Calculated properties

Q: What does r²SCAN give for Au1 O6 Rh1 Te1 (space group #163)?
A: The bulk modulus B0 is 142 GPa.

Q: What does r2SCAN+rVV10 give for Sr4TeS3 (space group R-3m)?
A: The bulk modulus B0 is 49 GPa.

Task: estimate the r²SCAN result for the Cu-Al compound Cu3Al4 (space group #230).
Answer: bulk modulus B0 122 GPa

Task: estimate the r²SCAN result for the Sc-Ni compound ScNi5 (space group #191).
Answer: bulk modulus B0 177 GPa

Task: estimate the r²SCAN result for the Ni-Au-Ga compound Ni5AuGa4 (space group #123).
Answer: bulk modulus B0 178 GPa

Task: estimate the r²SCAN result for ScMgZn2 (space group P63/mmc).
Answer: bulk modulus B0 72 GPa

Task: estimate the r²SCAN result for TaCoAu (space group Cmcm).
Answer: bulk modulus B0 194 GPa

Q: What does r²SCAN give for SrPt2CuGa4 (space group R-3m)?
A: The bulk modulus B0 is 82 GPa.

Q: What does rVV10 give for Br5 Cl1 Hf1 Zr1 (space group #8)?
A: The bulk modulus B0 is 18 GPa.

Q: What does r²SCAN give for the La-Y-Rh-In compound LaYRh2In4 (space group #38)?
A: The bulk modulus B0 is 89 GPa.

Q: What does MACE-MPA-0 (machine-learned potential) give for CsRb3Pd2H8 (cesium rubidium palladium hydride) (space group #81)?
A: The bulk modulus B0 is 16 GPa.

Task: estimate the r²SCAN result for NbNi2 (space group I4/mmm).
Answer: bulk modulus B0 218 GPa